{"compound": "triclinic InGa8Al7As8P8", "space_group": "P1, No. 1", "method": "r2SCANh", "cell volume per atom [A^3/atom]": 21.8}
{"compound": "rhombohedral MgZn4SSe4", "space_group": "R3m, No. 160", "method": "DFT (PBEsol)", "formation energy from the elements [eV/atom]": -0.79}
{"compound": "hexagonal Dy3CuGeS7", "space_group": "P63, No. 173", "system": "absolute temperature 300 K", "method": "r2SCAN meta-GGA", "frequency ω at which the normalized cumulative κ_L of 100 nm grains reaches 50% [cm^-1]": 44, "frequency ω at which the normalized cumulative κ_L of 100 nm grains reaches 90% [cm^-1]": 98}
{"compound": "monoclinic Pd8Sn2Se", "space_group": "C2/m, No. 12", "method": "r2SCAN meta-GGA", "absorption cross section per unit volume of a small sphere in water from 400 to 700 nm [μm²/μm³]": 21, "absorption cross section per unit volume of a small sphere in water from 700 to 1350 nm [μm²/μm³]": 5.1}
{"compound": "V4CrGa4", "space_group": "I4/mmm", "method": "r2SCAN meta-GGA", "cell volume per atom [A^3/atom]": 14.0}
{"compound": "rhombohedral Sc8C3ON3", "space_group": "R-3m, No. 166", "method": "r2SCAN meta-GGA", "number of electrons outside the atoms per formula unit": 0.71}
{"compound": "monoclinic Tl2Cr2TeSe6", "space_group": "C2/m, No. 12", "method": "r2SCAN+rVV10", "formation energy from the elements [eV/atom]": -0.52}
{"compound": "monoclinic TiV2C3", "space_group": "C2/m, No. 12", "method": "r2SCAN meta-GGA", "formation energy from the elements [eV/atom]": -0.69}